* ZrPtAu (Cmcm): DFT (r2SCAN) B_0 181 GPa
* CoHfV (Amm2, orthorhombic): DFT (r2SCAN) B_0 161 GPa
* Mg2Pd3O8 (C2/m): DFT (r2SCAN) B_0 137 GPa
* O₂Ti (Pbcn, orthorhombic): DFT (r2SCAN) B_0 224 GPa [measured: O2Ti (rutile, P42/mnm): bulk modulus = 217.1 GPa]